Q: What does r²SCAN+rVV10 with HSE06 band edges give for a P vacancy defect in Ca6Bi2AsP (P21/c)?
A: The zero-phonon line (ZPL) for electron capture at q = +2 is 0.83 eV, the lattice relaxation energy for electron capture by the +2 charge state is 0.31 eV, the ⟨ħω⟩ (e⁻ capture, initial q = +2) is 21 meV, the lower bound on the Huang–Rhys factor S for electron capture in charge state +2 is 14.5, the classical electron capture barrier ΔEb (initial charge +2) is 0.21 eV and the emission peak energy for radiative electron capture in charge state +2 is 0.51 eV.

Task: estimate the r²SCAN+rVV10 with HSE06 band edges result for Bi on the In site in BiInS3 (Pnma) (remark: further charges may be stable).
Answer: zero-phonon line (ZPL) for electron capture at q = +1 1.59 eV, lattice relaxation energy for electron capture by the +1 charge state 0.26 eV, ⟨ħω⟩ (e⁻ capture, initial q = +1) 32 meV, lower bound on the Huang–Rhys factor S for electron capture in charge state +1 8.3, classical electron capture barrier ΔEb (initial charge +1) 1.68 eV and emission peak energy for radiative electron capture in charge state +1 1.32 eV

Task: estimate the r²SCAN with HSE06 band edges result for a Cl substitutional on O in ZnWO4 (P2/c) (site 4g at 0.24 0.12 0.6).
Answer: ZPL position for hole capture by a center of charge 0 3.57 eV, relaxation energy for hole capture in charge state 0 0.82 eV, avg. phonon energy (h⁺ capture at q = 0) 70 meV, Huang–Rhys factor (lower bound) for hole capture in the 0 charge state 11.7, classical nonradiative hole-trapping barrier (defect charge 0 before capture) 2.30 eV and luminescence peak if a centre of charge 0 captures a hole radiatively 2.75 eV

Q: What does r²SCAN with HSE06 band edges give for a Si vacancy defect in Ge7Si25 (P1) (site 1a at 0.87 0.88 0.13) (remark: further charges may be stable)?
A: The ZPL position for hole capture by a center of charge -2 is 0.88 eV, the relaxation energy for hole capture in charge state -2 is 0.19 eV, the avg. phonon energy (h⁺ capture at q = -2) is 19 meV, the Huang–Rhys factor (lower bound) for hole capture in the -2 charge state is 9.6, the classical nonradiative hole-trapping barrier (defect charge -2 before capture) is 0.66 eV and the luminescence peak if a centre of charge -2 captures a hole radiatively is 0.70 eV.

Task: estimate the r²SCAN with HSE06 band edges result for a native O interstitial in HfSnO4 (Cmmm) (remark: further charges may be stable).
Answer: ZPL position for hole capture by a center of charge -2 2.35 eV and classical nonradiative hole-trapping barrier (defect charge -2 before capture) 0.14 eV

Task: estimate the r²SCAN with HSE06 band edges result for a native O interstitial in ordered Ba0.5Sr0.5O (R-3m).
Answer: ZPL position for hole capture by a center of charge -2 2.16 eV, relaxation energy for hole capture in charge state -2 1.19 eV, avg. phonon energy (h⁺ capture at q = -2) 25 meV, Huang–Rhys factor (lower bound) for hole capture in the -2 charge state 47.9, classical nonradiative hole-trapping barrier (defect charge -2 before capture) 0.20 eV and luminescence peak if a centre of charge -2 captures a hole radiatively 0.97 eV

Task: estimate the r²SCAN with HSE06 band edges result for Ga on the Ag site in orthorhombic AgGaS2 (remark: further charges may be stable).
Answer: ZPL position for hole capture by a center of charge 0 1.45 eV, relaxation energy for hole capture in charge state 0 0.79 eV, avg. phonon energy (h⁺ capture at q = 0) 18 meV, Huang–Rhys factor (lower bound) for hole capture in the 0 charge state 43.8, classical nonradiative hole-trapping barrier (defect charge 0 before capture) 0.14 eV and luminescence peak if a centre of charge 0 captures a hole radiatively 0.66 eV

Task: estimate the r²SCAN with HSE06 band edges result for a N substitutional on O in RbH2PO3 (P21/c) (site 4e at 0.33 0.13 0.76).
Answer: zero-phonon line (ZPL) for electron capture at q = 0 4.20 eV, lattice relaxation energy for electron capture by the 0 charge state 1.41 eV, ⟨ħω⟩ (e⁻ capture, initial q = 0) 89 meV, classical electron capture barrier ΔEb (initial charge 0) 1.37 eV, emission peak energy for radiative electron capture in charge state 0 2.78 eV and free-to-bound emission linewidth at 300 K (electron capture in charge state 0) 0.86 eV

Q: What does r²SCAN with HSE06 band edges give for a Ho substitutional on Ca in CaLaGa3S7 (P21)?
A: The ZPL position for hole capture by a center of charge -1 is 2.37 eV, the relaxation energy for hole capture in charge state -1 is 1.03 eV, the avg. phonon energy (h⁺ capture at q = -1) is 23 meV, the Huang–Rhys factor (lower bound) for hole capture in the -1 charge state is 45.4, the classical nonradiative hole-trapping barrier (defect charge -1 before capture) is 0.44 eV and the luminescence peak if a centre of charge -1 captures a hole radiatively is 1.34 eV.

Task: estimate the r²SCAN with HSE06 band edges result for interstitial P in Al7BN8 (Cm).
Answer: ZPL position for hole capture by a center of charge 0 3.03 eV, relaxation energy for hole capture in charge state 0 1.40 eV, avg. phonon energy (h⁺ capture at q = 0) 60 meV, Huang–Rhys factor (lower bound) for hole capture in the 0 charge state 23.5, classical nonradiative hole-trapping barrier (defect charge 0 before capture) 0.47 eV and luminescence peak if a centre of charge 0 captures a hole radiatively 1.63 eV

Task: estimate the r²SCAN+rVV10 with HSE06 band edges result for Th vacancy in ThNI (P4/nmm).
Answer: ZPL position for hole capture by a center of charge 0 1.86 eV, relaxation energy for hole capture in charge state 0 0.95 eV, avg. phonon energy (h⁺ capture at q = 0) 108 meV, classical nonradiative hole-trapping barrier (defect charge 0 before capture) 0.22 eV, luminescence peak if a centre of charge 0 captures a hole radiatively 0.91 eV and emission FWHM at 300 K for hole capture in charge state 0 0.77 eV

Q: What does r²SCAN with HSE06 band edges give for Ni on Zn's site in LaZnPO (P4/nmm) (remark: further charges may be stable)?
A: The ZPL position for hole capture by a center of charge -1 is 0.80 eV, the relaxation energy for hole capture in charge state -1 is 0.25 eV, the avg. phonon energy (h⁺ capture at q = -1) is 25 meV, the Huang–Rhys factor (lower bound) for hole capture in the -1 charge state is 10.0, the classical nonradiative hole-trapping barrier (defect charge -1 before capture) is 0.31 eV and the luminescence peak if a centre of charge -1 captures a hole radiatively is 0.55 eV.